Calculated properties

We ran r2SCAN on LaAuAl<sub>3</sub>Ga<sub>3</sub> (space group P4mm) and found that its cell volume V is 157.7 Å³ and its number of formula units Z is 1.

We ran PBEsol on HfZrTa2N2 (space group Imma) and found that its cell volume V (24 atoms) is 336.1 Å³ and its volume per atom is 14.01 Å³.

We ran vdW-DF3-opt2 on Ti<sub>2</sub>Pt<sub>2</sub>InSb (space group I-42d) and found that its cell volume V is 474.3 Å³, its number of formula units Z is 4 and its volume per atom is 19.76 Å³.

We ran r2SCAN on TiPt6Cu3 (space group P21/m) and found that its cell volume V is 284.2 Å³ and its number of atoms in the cell is 20.

When molybdenum tetraphosphide (space group C2/c) is calculated with r2SCAN, the cell volume V (20 atoms) is 325.6 Å³.

When Ta2GaC MAX phase (space group P63/mmc) is calculated with optB88-vdW, the cell volume V is 115.2 Å³ and the number of atoms in the cell is 8.

When PbSnBr2I2 (space group Pm) is calculated with rev-vdW-DF2, the cell volume V is 1147 Å³ and the number of atoms in the cell is 30.

We ran r2SCAN on KVO<sub>2</sub>(TeO<sub>3</sub>) (space group Pna2<sub>1</sub>) and found that its cell volume V (Z = 4) is 489.6 Å³ and its volume per atom is 15.30 Å³.